First-principles data

Q: What does r2SCAN+U give for monoclinic Ni3Rh2O6 [C2/m, no. 12]?
A: The calculated minimum vertical gap between the valence and conduction bands is 1.52 eV.

Task: estimate the r2SCAN+rVV10 result for tetragonal La2Th2Pu [I4/mmm, no. 139].
Answer: enthalpy of formation 0.03 eV/atom

Task: estimate the r2SCAN result for tetragonal VRhAl5 [P4/mmm, no. 123].
Answer: mean interband ε″ (800–2500 nm) 22

Task: estimate the r2SCAN result for orthorhombic NbV2As [Cmcm, no. 63].
Answer: average volume per atom 15.0 Å^3/atom

Q: What does r2SCAN+rVV10 give for monoclinic Sn2GeS4 [Cm, no. 8]?
A: The enthalpy of formation is -0.39 eV/atom.

Q: What does PBEsol give for rhombohedral LaIrAs2 [R-3m, no. 166]?
A: The lowest zone-center optical phonon frequency (negative if imaginary) is 101.8 1/cm.

Q: What does DD-RSH-CAM give for lithium on the calcium site in monoclinic Ca4Al2Si2O11 [C2, no. 5] (site 2a at 0 0 0) (remark: further charges may be stable)?
A: The (-/0) defect level above the top of the valence band is 2.17 eV and the (-/0) defect level below the bottom of the conduction band is 6.21 eV.

Q: What does PET-OMAD-S (machine-learned potential) give for cubic InBi [Fm-3m, no. 225]?
A: The compression modulus is 48 GPa.

Q: What does r2SCAN give for BiRuSe [P21/c]?
A: The specific heat at constant volume at 298 K is 0.181 J/(g K).

Q: What does r2SCAN give for TlCr2PaO8 [C2/m]?
A: The enthalpy of formation is -2.30 eV/atom.

Task: estimate the r2SCAN result for a dilute Mn solute in Ni2P [P-62m] (remark: it replaces Ni; with a chemical potential of -0.44 eV for the replaced atom).
Answer: solution energy relative to the elemental solute -0.89 eV

Q: What does r2SCAN+U give for triclinic NiP3O9 [P-1, no. 2]?
A: The avg. Bader charge (Ni) is 1.53 e, the avg. Bader charge (P) is 3.88 e and the avg. Bader charge (O) is -1.46 e.

Q: What does r2SCAN+rVV10 give for monoclinic PuHfCl6 [C2/m, no. 12]?
A: The number of electrons in occupied 3p states per Cl atom is 5.3 and the barycentre of the filled part of the Cl 3p band referenced to the Fermi energy is -5.51 eV.

Q: What does r2SCAN+rVV10 give for rhombohedral Rb4ScNp3Te8 [R-3m, no. 166]?
A: The avg. Bader charge (Rb) is 0.78 e, the avg. Bader charge (Sc) is 1.73 e, the avg. Bader charge (Np) is 1.68 e and the avg. Bader charge (Te) is -1.23 e.

Q: What does r2SCAN give for Ca3NiGa3 [C2/m]?
A: The spectral reflectance R(λ) at 450 nm is 52 %, the spectral reflectance R(λ) at 550 nm is 60 %, the spectral reflectance R(λ) at 633 nm is 62 % and the spectral reflectance R(λ) at 650 nm is 63 %.

Task: estimate the r2SCAN with HSE06 band edges result for a film of HfGe2 on GaSb(110) (remark: this method failed a lab check: a barrier's change between two contacts on one III–V crystal; this method failed a lab check: a barrier's change between two nitrides or other such compounds on Si or Ge).
Answer: n-type SBH 0.36 eV and p-type SBH 0.17 eV

Q: What does HSE06 give for tetragonal MnAl [P4/mmm, no. 123] (remark: doubtful)?
A: The lowest zone-center optical phonon frequency (negative if imaginary) is 279.8 1/cm.

Task: estimate the r2SCAN+rVV10 with dielectric-dependent hybrid r2SCAN band edges result for a cubic ZnS(100)/tetragonal ZnGeP2(100) stack, lattice match 2 (remark: not checked against measurements).
Answer: VBO (ZnS relative to ZnGeP2) -1.08 eV and CBO (ZnS relative to ZnGeP2) 1.01 eV

Task: estimate the r2SCAN result for ThNi2Al [P63/mmc].
Answer: rigidity modulus 45 GPa and Young's modulus 120 GPa

Task: estimate the HISS result for 1T-TiTe2 [P-3m1] (+0.5% uniaxial strain along [11-20]).
Answer: electronic density of states near the Fermi level (within about 0.2 eV) 0.238 states/eV per atom and Fermi velocity averaged over the Fermi surface 4.509 10⁵ m/s

Q: What does r2SCAN give for tetragonal YZnIn6 [P4/mmm, no. 123]?
A: The average Bader volume per Y atom is 17.9 Å³, the average Bader volume per Zn atom is 19.2 Å³ and the average Bader volume per In atom is 26.0 Å³.

Q: What does PBEsol give for monoclinic Sr3WO6 [C2/m, no. 12] (-1% biaxial strain in the (010) plane)?
A: The average volume per atom is 14.6 Å^3/atom.

Q: What does r2SCAN with spin–orbit coupling give for cubic Fe2CrGe [F-43m, no. 216]?
A: The orbital contribution to the Cr magnetic moment with spins oriented along the a axis is -0.009 Bohr magnetons.

Q: What does r2SCAN and HSE06 give for NaLa2IrO6 [P21/c]?
A: The electronic contribution to the dielectric constant is 4.81, the ionic contribution to the dielectric constant is 14.0, the refractive index n is 2.19, the birefringence is 0.127, the sub-bandgap reflectance is 0.140 and the electronic polarizability αe is 17.9 Å³ per formula unit.

Task: estimate the r2SCAN result for Y3Ag2Zn7 [R-3m].
Answer: DOS at EF 0.53 per eV per atom

Task: estimate the MN12-SX result for rhombohedral MgGeH6 [R-3, no. 148].
Answer: calculated min. direct gap 1.617 eV

Task: estimate the PBEsol result for the (100) surface of orthorhombic Ti3MoGa2 [Cmmm, no. 65] (4.3 Å film).
Answer: surface formation energy 2.12 J/m²

Task: estimate the r2SCAN+rVV10 result for Fm-3m YSb(100) on F-43m LiZnN(100).
Answer: closest atomic contact across the interface 2.15 Å and dipole-induced potential shift at the interface 0.24 eV

Task: estimate the r2SCAN+U+rVV10 shifted to the HSE06 gap result for trigonal CaMn2I6 [P-31m, no. 162].
Answer: n⊥c (λ = 589 nm) 2.17 and nc(589 nm) 2.13

Task: estimate the r2SCAN+U result for Mg2MnO4 [Cmmm].
Answer: first-neighbor distance r(Mn–O) 1.90 Å and first-neighbor distance r(Mg–O) 2.09 Å

Q: What does r2SCAN give for tetragonal WRh4Pt4 [I4/mmm, no. 139]?
A: The CIELAB lightness L* is 88, the color coordinate a* is -1, the b* (CIELAB color) is 1 and the C* value in CIELAB color space is 1.

Task: estimate the r2SCAN result for orthorhombic Ca4NiSn8 [Pmm2, no. 25].
Answer: unscreened plasma frequency 4.15 eV, Fermi velocity vF (rms) 6.08 ×10⁵ m/s, bulk resistivity × electron mean free path 18.8 ×10⁻¹⁶ Ω m², lowest plasma frequency ωp 2.69 eV, highest plasma frequency ωp in any direction 5.12 eV and figure of merit ρλ along the optimal transport axis 12.8 ×10⁻¹⁶ Ω m²